formula & space group & method & result \\
\hline
alpha-Ga4GeO8 & C2/m & BLYP & unit cell volume (26 atoms) 308.5 Å³; volume per atom 11.87 Å³ \\
Ag2PbSnTe4 & I-4 & PET-OMAD-S (machine-learned potential) & unit cell volume 571.7 Å³; number of formula units Z 2 \\